First-principles data

Crystal & Space group & Theory & Result \\
\hline
ordered Al$_{0.25}$Ga$_{0.75}$As & Cm & MACE-MPA-0 (machine-learned potential) & unit cell volume (16 atoms) 377.0 Å³ \\
CaIn2GeN4 & I-42m & r²SCAN & unit cell volume 231.8 Å³; number of atoms in the cell 16; volume per atom 14.49 Å³ \\
Ba1 Be4 O5 & Fmm2 & r²SCAN & unit cell volume 453.6 Å³; number of formula units Z 4; volume per atom 11.34 Å³ \\
Ag3 H1 Se1 & Pm-3m & r²SCAN & unit cell volume (5 atoms) 78.38 Å³; volume per atom 15.68 Å³ \\